| compound | space group | method | magnetic moment [μB/formula unit] |
|---|---|---|---|
| Co21In2B6 | Fm-3m, #225 | DFT (PBE) | 21.5 |
| CrNiRh | Cmmm, #65 | DFT (r2SCAN) | 0.00 |